First-principles data

TiNbRu3Ga (Amm2)
functional: r²SCAN
maximum first-shell bond length around niobium: 3.147 Å

Co2Ni3Pd (R-3m)
functional: r²SCAN
N(E_F): 0.95 per eV per atom

La3AgIn2S8 (I-42d), temperature: 300
functional: r²SCAN
κ_L along the highest-κ direction at 300 K (r2SCAN, BTE): 0.60 W m-1 K-1
average lattice thermal conductivity κ_L at 300 K without isotope scattering (Boltzmann transport equation, r2SCAN): 0.58 W m-1 K-1
four-phonon contribution to the total scattering rate of heat-carrying phonons at 300 K (BTE, r2SCAN): 16.3 %
mean free path above which phonons carry half of the heat at 300 K (Boltzmann transport, r²SCAN): 12.2 nm
lattice thermal conductivity along the a axis at 300 K from the Boltzmann transport equation with r2SCAN: 0.56 W m-1 K-1
BTE-calculated b-direction phonon thermal conductivity κ_ph at 300 K in r2SCAN: 0.56 W m-1 K-1

ScMgRhPd (F-43m)
functional: r²SCAN
CIELAB lightness: 78
a* value: 2
b* (CIELAB color): 12
C* value in CIELAB color space: 13

BaHgO2 (R-3m)
functional: r²SCAN
G: 11 GPa
modulus of elasticity in tension: 30 GPa

CsNaTiO3 (Cmcm)
functional: r²SCAN
depth of the electron polaron state below the conduction band minimum: 1.53 eV
electron self-trapping energy: 0.56 eV
electron self-trapping energy at a metal or metalloid site: 0.56 eV

BeHg3S2Se2 (R3m)
functional: PBEsol
bulk elastic modulus: 59 GPa

BaRu4B4 (P42/n)
functional: r²SCAN
number of electrons in occupied 5p states per Ba atom: 5.9
barium 5p band centre (filled states only, Fermi level at zero): -12.44 eV
number of electrons in occupied 4d states per Ru atom: 7.2
ruthenium 4d band centre (filled states only, Fermi level at zero): -2.81 eV
number of electrons in occupied 2p states per B atom: 2.4
boron 2p band centre (filled states only, Fermi level at zero): -3.89 eV

Ba5InTe6 (C2/m)
functional: r2SCAN+rVV10
electron mass 4° off the c-axis: 8.2 m₀
electron eff. mass (4° off the (100) normal): 12 m₀
electron effective mass along [010]: 13 m₀

Na2Tl2Se3 (C2/m)
functional: r2SCAN+rVV10
atomic volume: 30.4 Å3/atom

rocksalt vanadium monocarbide
functional: r²SCAN
bulk elastic modulus: 323 GPa

CrB-type niobium monoboride (Cmcm), electrons
functional: HSE06 with spin–orbit coupling
peak thermoelectric power factor per relaxation time at 300 K: 5.6 ×10¹⁰ W/(m K² s)
peak thermoelectric power factor per relaxation time at 600 K: 21 ×10¹⁰ W/(m K² s)
peak thermoelectric power factor per relaxation time at 900 K: 40 ×10¹⁰ W/(m K² s)

trigonal Sm2O2S(01-11)/orthorhombic SrNb6O16(010) interface
functional: r2SCAN+rVV10
ideal work of separation (W_sep): 1.36 J/m2
minimum distance across the interface d_min: 1.97 Å
interface dipole potential: -0.930 eV

C8H16N2O4 (P21)
functional: r2SCAN+rVV10
m_e* at 2° from a: 2.3 m₀
electron effective mass along [010]: 6.6 m₀
electron effective mass along a direction 2° from the reciprocal axis c*: 16 m₀

Ca2AlSi2 (Immm)
functional: r²SCAN
Drude plasma frequency: 3.87 eV
√⟨v_F²⟩: 5.84 ×10⁵ m/s
bulk resistivity × electron mean free path: 19.8 ×10⁻¹⁶ Ω m²
minimum plasma energy ħω_p: 2.00 eV
maximum plasma energy ħω_p: 4.81 eV
best-axis ρλ: 13.0 ×10⁻¹⁶ Ω m²

MgLaNi2P2 (P-3m1), (11-20) in-plane biaxial strain of -1.5%, no out-of-plane cell relaxation
functional: MACE-MPA-0 (machine-learned potential)
elastic strain energy: 5.115 meV/atom
average in-plane stress (tensile positive): -3.418 GPa